formula, functional, remark, harmonic specific heat at 100 K [J/(g K)], harmonic specific heat at 150 K [J/(g K)], harmonic specific heat at 200 K [J/(g K)], harmonic specific heat at 250 K [J/(g K)], harmonic specific heat at 300 K [J/(g K)], harmonic specific heat at 400 K [J/(g K)]
amorphous Si70Al16Zr14 oxynitride with 38% N, r2SCAN+rVV10, a learned potential made the glass, 0.202, 0.339, 0.459, 0.560, 0.643, 0.767